Computed values

AgBiSr (I41md) (at 1 gigapascals) was studied in PBEsol, where its lowest q = 0 optical phonon frequency ν_opt (minus sign if imaginary) equals 23.78 cm⁻¹.
Experiment gives VF5 (Pnma) a formation enthalpy of -1481 kJ/mol (orthorhombic). Within r2SCAN+rVV10, vanadium pentafluoride (Pnma) is found to have a formation energy of -2.9 eV/atom.
Ca2Ni4Sn3Ge (P-4m2) was studied in r2SCAN, where its calcium electric field gradient (Vzz) equals 0.60 ×10²¹ V/m², its η of the EFG at Ca equals 0.32, its Ca quadrupolar coupling magnitude equals 0.589 MHz, its highest zero-field quadrupole resonance frequency of the Ca nuclei equals 0.125 MHz, its germanium electric field gradient (Vzz) equals -7.12 ×10²¹ V/m² and its η of the EFG at Ge equals 0.00.
Within HSE06, glassy Ge10Si17Se73 (remark: a learned potential made the glass) is found to have a calculated band gap excluding tail states of 2.544 eV.
O9P2Se2 (Cc) was studied in r2SCAN, where its αh equals 4.41, its polaron binding energy for holes equals 312 meV, its polaron mass for holes equals 5.5 m_0 and its mean energy of the longitudinal polar phonons equals 66 meV.
Within r2SCAN, Zr3Si (Pnma) is found to have a colour parameter L* of 78, a color coordinate a* of 0.00, a b* coordinate in CIELAB colour space of 3 and a chroma (C*ab) of 3.
Within HSE06, YInN2 (Pna21) is found to have a magnetic moment per atom of 0.0 μB per atom.
Within r2SCAN+rVV10, MgHgI2 (R-3m) is found to have a formation energy of -0.8 eV/atom.
Al2La5Ru3 (I213) was studied in r2SCAN, where its superconducting Tc (mu* = 0.10) equals 3.0 K and its superconducting Tc (mu* = 0.16) equals 1.5 K.
A neutral tungsten-on-tellurium antisite (WTe) (site 1 of 3) in SeTe3W2 (P-3m1) (48-site supercell, all Δμ = 0 relative to the elemental phases) was studied in PBEsol (remark: doubtful: it includes the strain energy of another functional's geometry), where its defect formation enthalpy ΔHf equals 4.4 eV.
Within HSE06, BaMg4O14SrTi4 (Cm) is found to have a calculated band gap of 2.5 eV.
LaNiO3 (R-3c) was studied in r2SCAN+U, where its Ni quadrupolar coupling magnitude equals 1.32 MHz, its highest zero-field quadrupole resonance frequency of the Ni nuclei equals 0.661 MHz, its oxygen electric field gradient (Vzz) equals 11.7 ×10²¹ V/m², its η of the EFG at O equals 0.02, its O quadrupolar coupling magnitude equals 7.21 MHz and its highest zero-field quadrupole resonance frequency of the O nuclei equals 2.16 MHz.
AuF6Y (P42/m) was studied in r2SCAN, where its magnetic moment per atom equals 0.0 μB per atom.
InLaOY2 (P4/mmm) was studied in SevenNet-l3i5 (machine-learned potential), where its formation energy equals -1.5 eV/atom.
tungsten mononitride (P63mc) was studied in r2SCAN, where its calculated band gap equals 0.0 eV.
CaCdHP(11-20) (P63mc) (thickness t = 8.4 Å) was studied in HISS (remark: doubtful: it includes the strain energy of another functional's geometry), where its E_surf equals 0.7 J m⁻².
A neutral Se vacancy in Y2SSeH2 (P-3m1) (24-atom cell) was studied in DD-r2SCANH (remark: doubtful), where its calculated largest gap near EF equals 1.411 eV.
Within r2SCAN, Co3Ga3V2 (Immm) is found to have a shear modulus of 97.5 GPa, a modulus of elasticity of 244 GPa, a Poisson's ratio of 0.25, a volumetric mass density of 8.36 g/cc, a bulk modulus B of 162 GPa and a universal anisotropy index A^U of 0.34.
NbTcZr (I4mm) was studied in r2SCAN, where its magnetic moment per atom equals 0.0 μB per atom.
BrCl6CuFr2 (I4/mmm) was studied in r2SCAN+rVV10, where its energy offset between the first and second valence bands equals 0.00 eV.
Within r2SCAN, Ti6C3O2 (C2/m) is found to have a r2SCAN electron-phonon resistivity at 300 K in the lowest-resistivity direction, including any SOC correction of 24.59 uOhm cm.
ZrTiCu2GeSi (I4mm) was studied in r2SCAN, where its volumetric mass density equals 6.73 g/cc, its energy relative to competing phases equals 34 meV/atom, its cohesive energy (E_coh) equals 5.02 eV/atom and its Fermi-level density of states equals 0.32 per eV per atom.
Within r2SCAN+rVV10, Br6Fr2Np (Fm-3m) is found to have a dNN(Np–Br) of 2.76 Å and a dNN(Fr–Br) of 3.91 Å.
Within r2SCAN, CoCrV2 (P4/mmm) is found to have a 11 component of the elastic stiffness tensor in Voigt notation of 318 GPa, a 12 component of the elastic stiffness tensor in Voigt notation of 123 GPa, a 13 component of the elastic stiffness tensor in Voigt notation of 91.7 GPa, a 33 component of the elastic stiffness tensor in Voigt notation of 312 GPa, a 44 component of the elastic stiffness tensor in Voigt notation of 83.4 GPa and a 66 component of the elastic stiffness tensor in Voigt notation of 103 GPa.
Sr2TiSnO6 (Fm-3m) was studied in DD-r2SCANH, where its calculated band gap equals 5.5 eV.
Within r2SCAN, HfNbO6Y (P-31c) is found to have a low-frequency dielectric constant of 28.
In2LiRh(100) (Fm-3m) (terminated by half a plane of In, with LiRh beneath) was studied in r2SCAN, where its E_surf equals 1.2 J m⁻².
TaO2 (I41/amd) was studied in r2SCAN, where its average Bader volume of Ta equals 10.1 Å^3 and its average Bader volume of O equals 12.6 Å^3.
MoN2Ti (P-6m2) was studied in r2SCAN, where its energy relative to competing phases equals 164 meV/atom and its Fermi-level density of states equals 0.44 per eV per atom.
Al2CoPt (R3) was studied in HSE06, where its density of electronic states g(E) within roughly 0.4 eV on either side of the Fermi level equals 0.399 states/eV per atom.
Within HSE06, Au2BaSn2 (P21/m) is found to have a lowest q = 0 optical phonon frequency ν_opt (minus sign if imaginary) of 26.70 cm⁻¹.
P6222 TaGe2(10-10) on an I41md NbP(001) substrate was studied in r2SCAN+rVV10, where its shortest nearest-neighbour distance across the interface equals 2.54 Å.